Computed values

compound; space group; case; functional; remark; result
orthorhombic BaInPtSn2; #44; -; DFT-r2SCAN; -; "perceptual lightness L* 78; a* value 3; color parameter b* -1; metric chroma C*ab 3"
tetragonal Cu3Pd4Si; #139; -; DFT-r2SCAN; -; "first-neighbor distance r(Pd–Cu) 2.55 Å; first-neighbor distance r(Pd–Si) 2.55 Å"
monoclinic C7Y4; #14; vacant carbon site, 4e site (0.21, 0.12, 0.95); r2SCAN with HSE06 band edges; further charges may be stable; emission FWHM at 300 K for electron capture in charge state +3 0.32 eV
Sr8Rh3RuO16; I-4; -; DFT-r2SCAN; -; "Ru-site Vzz 0.82 ×10²¹ V/m²; (Vxx − Vyy)/Vzz at the Ru site 0.00; magnitude of CQ(Ru) 9.07 MHz; highest ν_NQR(Ru) 2.72 MHz"
orthorhombic Pd7YZn5; #44; -; DFT-r2SCAN; -; "imaginary part of the interband dielectric function at 0.5 eV 130; imaginary part of the interband dielectric function at 0.75 eV 59; imaginary part of the interband dielectric function at 1 eV 39; imaginary part of the interband dielectric function at 1.25 eV 26; imaginary part of the interband dielectric function at 1.5 eV 21; imaginary part of the interband dielectric function at 2 eV 17"
RbCuNpSe3; Cmcm; -; r2SCAN+rVV10; -; largest sphere-integrated spin magnetisation 3.06 μB
YbZn2As2; P-3m1; (11-20) surface, 6.2 Å film; r2SCAN+SOC; -; mean density of states in a window of roughly ±0.2 eV centred on EF 2.638 states/eV per atom
FrTe2O6; R-3m; -; DFT-r2SCAN; -; "first-neighbor distance r(Te–O) 1.90 Å; first-neighbor distance r(Fr–O) 3.22 Å"
orthorhombic AlTi2Zn2; #65; -; DFT-r2SCAN; -; interband ε2 averaged over 800–2500 nm 37
non-crystalline La–Zr–Ge–O (18.6 at.% La, 15.3 at.% Zr, 2.6 at.% Ge and 63.6 at.% O); -; -; r2SCAN+rVV10; a learned potential made the glass; "high-frequency relative permittivity (ε∞) 4.25; static dielectric constant 24.1"
monoclinic BaLiO8Ru2; #12; -; DFT-HSE06; -; calculated energy gap for one spin direction 3.69 eV
hexagonal AgCa2P3Zn2; #194; -; DFT-r2SCAN; -; "optical reflectivity R at 450 nm 45 %; optical reflectivity R at 550 nm 37 %; optical reflectivity R at 633 nm 35 %; optical reflectivity R at 650 nm 34 %"
cubic SrB6 (strontium hexaboride); #221; -; r2SCAN with spin-orbit coupling; -; E_inv (r2SCAN, negative for inverted bands) 0.02 eV
Sr2Ni3CuSb4; P-4m2; -; DFT-r2SCAN; -; worst-axis ρ0λ 26.2 ×10⁻¹⁶ Ω m²
CaEu2AsBr3; P4/mmm; -; r2SCAN+rVV10; -; "europium site moment 6.85 μB; arsenic site moment -0.08 μB"
Ca3TlN; Pm-3m; -; DFT-r2SCAN; -; "imaginary part of the interband dielectric function at 3 eV 2.7; imaginary part of the interband dielectric function at 5 eV 3.7"